First-principles data

We ran r²SCAN on Sm3MnAlS7 (space group P63) and found that its C11 is 114 GPa, its C12 is 35.7 GPa, its C13 is 48.1 GPa, its C33 is 85.2 GPa and its C44 is 41.3 GPa.

We ran r2SCAN+rVV10 on Ca3Y3MgTe8 (space group R-3m) and found that its C11 is 83.4 GPa, its C12 is 24.7 GPa, its C13 is 31.8 GPa, its C33 is 68.8 GPa, its C44 is 36.8 GPa and its C14 is -13.1 GPa.

We ran r²SCAN on Mg6Sr2Zn (space group C2/m, monoclinic) and found that its C44 is 17.3 GPa, its C55 is 17.2 GPa, its C66 is 16.5 GPa, its C15 is 0.8 GPa, its C25 is 0.8 GPa and its C35 is -2.1 GPa.

We ran r²SCAN on K2CN2 (potassium carbodiimide) (space group C2/m, monoclinic) and found that its C11 is 65.2 GPa, its C12 is 12.4 GPa, its C13 is 27.4 GPa, its C22 is 65.3 GPa, its C23 is 14.9 GPa and its C33 is 71.7 GPa.

When AlPtZr (space group P-62m, hexagonal) is calculated with r²SCAN, the C11 is 233 GPa, the C12 is 103 GPa, the C13 is 156 GPa, the C33 is 198 GPa and the C44 is 84.4 GPa.

We ran r2SCAN+rVV10 on As4Ba3Sn2 (space group P2_1/c, monoclinic) and found that its C46 is 9.6 GPa.